DFT results

Calculations on tetragonal Ti2Sr2As2OF2 (space group I4/mmm) with DFT-r2SCAN yield a highest mode slope of 11.0 cm-1/GPa, a highest mode Gruneisen parameter of 1.60, a least Gruneisen parameter of modes from 50 cm-1 of 0.25 and a bulk modulus of 76 GPa.
With DFT-r2SCAN, we obtain for monoclinic LaN2 (space group C2/c) a colour CIELAB (L*) of 65, a colour CIELAB (a*) of 12, a colour CIELAB (b*) of 17 and a colour CIELAB (C*) of 21.
With DFT-r2SCAN, we obtain for hexagonal Al3PdY10 (space group P6_3/mmc) a magnetisation of 0.068 T and a spin polarisation at Fermi level of 9 %.
Calculations on orthorhombic Zn3La (space group Pmmn) with DFT-r2SCAN yield a volume of 21 Å³/atom.
With DFT-r2SCAN, we obtain for the C_Al defect in amorphous aluminum-nitrogen-oxygen (42.9 at.% Al, 14.3 at.% N and 42.9 at.% O) (mean across sites) (remark: the same calculation in HSE06 failed its lab check in oxides; a learned potential made the glass) a transition level above valence band (+1/0) of 2.83 eV, a transition level above valence band (0/-1) of 1.76 eV and a transition level above valence band (+1/-1) of 2.29 eV.
Calculations on the trigonal SnS2(0001)/tetragonal SeO2(100) heterojunction with r2SCAN+rVV10 with HSE06 band edges yield a valence offset (film less substrate) of 1.92 eV and a conduction offset (film less substrate) of -0.817 eV.
Calculations on WNbS3Te (space group P3m1) with HSE06+D3(BJ) (remark: without LO-TO splitting) yield a highest zone-center phonon of 429 cm-1.
With DFT-r2SCAN, we obtain for the (021) surface of BaSiN2 (space group Cmce) (ending in SiN2 over Ba) a calculated gap at face of 2.28 eV.
Calculations on orthorhombic Ga3PtSr2 (space group Pmm2) with DFT-r2SCAN yield a shear modulus of 24.4 GPa, a Young's modulus of 63.3 GPa, a Poisson ratio of 0.30, a density of 6.45 g/cm³, a hydrostatic bulk modulus of 47.5 GPa and a universal anisotropy index of 1.1.
Calculations on rhombohedral Cs8H3O (space group R-3m) with r2SCAN+rVV10 yield a density of 3.04 g/cm³, an energy above competing phases of 30 meV/atom and a cohesive energy of 1.78 eV/atom.
With MS-PBEl, we obtain for tetragonal Al3Co2Ru (space group P4/mmm) a density of states within about 0.2 eV of the Fermi level of 0.328 states/eV per atom.
Calculations on orthorhombic HgAg2SF2 (space group Cmcm) with r2SCAN shifted to the HSE06 gap yield a calculated onset above band gap of 0.84 eV, an onset of direct absorption at 10 per μm of 3.92 eV, a direct absorption at 589 nm of 0.00 per μm and an efficiency of an ideal solar cell 0.5 μm thick by direct absorption of 2.7 %.
Calculations on the H_i defect in monoclinic TiBa2OF6 (space group Cc) with r2SCAN with HSE06 band edges (remark: further charges may be stable) yield a zero phonon line (hole capture at charge 0) of 4.00 eV, a relaxation energy (hole capture at charge 0) of 1.29 eV, a mean phonon energy (hole capture at charge 0) of 80 meV, a lower bound on the Huang Rhys factor (hole capture at charge 0) of 16.2, a classical barrier to nonradiative capture (hole capture at charge 0) of 1.42 eV and an emission peak if radiative (hole capture at charge 0) of 2.71 eV.
With DFT-PBEsol, we obtain for rhombohedral FeSrF6 (space group R-3) (remark: doubtful: it relaxed to a cell whose proportions differ from the given one's by over 8%) a lowest optical phonon at the zone centre (negative if imaginary) of -125.8 cm⁻¹.
Calculations on tetragonal AGS with DFT-r2SCAN yield a band edge's slope at 300 K (valence edge at a fixed lattice) of 0.02 meV/K, a band edge's zero point shift (valence edge at a fixed lattice) of 42 meV and a band edge's shift at 300 K (valence edge at a fixed lattice) of 32 meV.
Calculations on BaCa2Zn2CdIn (space group R3m) (1 + 1 superlattice) with HSEsol yield a density of states within about 0.4 eV of the Fermi level of 0.522 states/eV per atom.